Calculated properties

formula, space group, functional, result
CsOsRhP2, I-4m2, r²SCAN, imaginary dielectric function ε2 (interband only) at 0.5 eV 3.0; imaginary dielectric function ε2 (interband only) at 0.75 eV 0.98; imaginary dielectric function ε2 (interband only) at 1 eV 2.2; imaginary dielectric function ε2 (interband only) at 1.25 eV 4.1; imaginary dielectric function ε2 (interband only) at 1.5 eV 5.7; imaginary dielectric function ε2 (interband only) at 2 eV 12
CrRh₃S₄, No. 215, r²SCAN, imaginary dielectric function ε2 (interband only) at 3 eV 11; imaginary dielectric function ε2 (interband only) at 5 eV 2.6
AuIBr, No. 2, r2SCAN+rVV10, imaginary dielectric function ε2 (interband only) at 0.5 eV 12; imaginary dielectric function ε2 (interband only) at 0.75 eV 14; imaginary dielectric function ε2 (interband only) at 1 eV 4.6; imaginary dielectric function ε2 (interband only) at 1.25 eV 0.33; imaginary dielectric function ε2 (interband only) at 1.5 eV 1.4; imaginary dielectric function ε2 (interband only) at 2 eV 3.4
Au₆ZnGa, No. 2, r²SCAN, imaginary dielectric function ε2 (interband only) at 3 eV 5.4; imaginary dielectric function ε2 (interband only) at 5 eV 5.4